First-principles data

crystal & space group & functional & result \\
\hline
Na2FeTeO6 & R3 & r2SCAN+U shifted to the HSE06 gap & refractive index at 589 nm (across c) 2.03; refractive index at 589 nm (along c) 2.02 \\
rubidium potassium tungsten chloride (Rb2KWCl8) & P-1, triclinic & r2SCAN+U+rVV10 shifted to the HSE06 gap & refractive index at 589 nm (at 30° from c) 1.82; refractive index at 589 nm (at 40° from a) 1.88; refractive index at 589 nm (at 19° from b) 1.95 \\